K3Sr3AlP4 (space group P63mc) by HSE06 → calculated band gap 1.8 eV
tetragonal La2Au8InAg (space group P-4m2, no. 115), m/n superlattice, m = 1, n = 1 by HSE06 → calculated band gap 0.0 eV